triclinic HgO8RhS2 (P-1, no. 2) | DFT (r2SCAN) | energy above the ground-state hull 77 meV atom⁻¹ | E_coh 3.96 eV/atom | density ρ 5.07 g/cm^3 | formation energy per atom including spin-orbit coupling -1.072 eV/atom
tetragonal Ag2GeMnTe4 (I-42m, no. 121) | r2SCAN+rVV10 | energy above the ground-state hull 39 meV atom⁻¹ | E_coh 3.15 eV/atom | density ρ 5.76 g/cm^3 | formation energy per atom including spin-orbit coupling -0.157 eV/atom
tetragonal ClH2K2Na (P4/mmm, no. 123) | DFT (r2SCAN) | energy above the ground-state hull 62 meV atom⁻¹ | E_coh 2.33 eV/atom | density ρ 1.81 g/cm^3
triclinic CsH7P4 (P1, no. 1) | DFT (r2SCAN) | energy above the ground-state hull 40 meV atom⁻¹ | E_coh 2.68 eV/atom | density ρ 2.08 g/cm^3
double perovskite strontium magnesium molybdenum oxide (P2_1/c, no. 14) | DFT (r2SCAN) | energy above the ground-state hull 0.0 meV atom⁻¹ | E_coh 5.70 eV/atom | density ρ 5.28 g/cm^3
BaAg4Te3 (P4/mmm) | r2SCAN+rVV10 | energy above the ground-state hull 47 meV atom⁻¹ | E_coh 3.36 eV/atom | density ρ 7.28 g/cm^3 | formation energy per atom including spin-orbit coupling -0.550 eV/atom
tetragonal CsMg4Sb3 (P4/mmm, no. 123) | r2SCAN+rVV10 | energy above the ground-state hull 0.0 meV atom⁻¹ | E_coh 2.69 eV/atom | density ρ 3.90 g/cm^3 | formation energy per atom including spin-orbit coupling -0.633 eV/atom
triclinic LiYMo2O8 (lithium yttrium double molybdate) (P-1, no. 2) | DFT (r2SCAN) | energy above the ground-state hull 7 meV atom⁻¹ | E_coh 5.91 eV/atom | density ρ 4.44 g/cm^3 [expt.: LiYMo2O8 (scheelite, I41/a): density = 4.67 g/cm³ (single crystal)]